| Crystal | Symmetry | Method | Remark | Result |
|---|---|---|---|---|
| R-3m KSmS2(10-14) on P4mm BaTiO3(210), fit 3 | - | r²SCAN+rVV10 with HSE06 band edges | 4f levels left out | VBM of KSmS2 relative to BaTiO3 1.46 eV; CBM of KSmS2 relative to BaTiO3 1.27 eV |
| Ca2YGaO | P4/mmm | DFT-r2SCAN | - | G 56.7 GPa; elastic modulus (E) 134 GPa; Poisson ratio (ν) 0.18; volumetric mass density 4.01 g/cc; modulus of hydrostatic compression 69.5 GPa; universal anisotropy 0.05 |
| Cs2USe3 | Cmcm, #63 | r²SCAN+rVV10 | - | net magnetic moment μ 0.00 μ_B/atom |
| Sc6MnP2 | P-62m, #189 | DFT-r2SCAN | - | bare plasma frequency ωpl 1.77 eV; RMS Fermi velocity 2.24 ×10⁵ m/s; resistivity–mean free path product (ρλ) 39.2 ×10⁻¹⁶ Ω m²; smallest principal plasma frequency 1.39 eV; maximum plasma frequency 2.35 eV; ρλ product along the best axis 21.9 ×10⁻¹⁶ Ω m² |